Simulation summary

crystal, symmetry, case, theory, result
Ba2PtRhO6, "C2/m, monoclinic", -, r2SCAN meta-GGA, total m_s (with SOC) 0.95 μB per formula unit
GaGeSe, "P-3m1, trigonal", -, r2SCAN+D4, density ρ 5.08 g/cm3
Rb3K3Hg3Te2Se, "Imm2, orthorhombic", external pressure of 3 GPa, DFT (PBEsol), theoretical lowest direct band-gap energy E_dir 1.921 eV
CsRb2Ge2Br7, "C2/m, monoclinic", -, r2SCAN+rVV10, size of the Rb NMR quadrupolar coupling C_Q 4.79 MHz; highest Rb NQR frequency 2.40 MHz; V_zz at the Ge nucleus -1.46 ×10²¹ V/m²; EFG asymmetry (Ge) 0.95; size of the Ge NMR quadrupolar coupling C_Q 6.94 MHz; highest Ge NQR frequency 1.07 MHz